Simulation summary

C14H12CdN4O5S2 (C2/c) by r²SCAN+rVV10 -> mean electron effective mass 15.00 electron masses
PdMg4 (I4_1/a) by DFT (r2SCAN) -> formation energy -0.27 eV per atom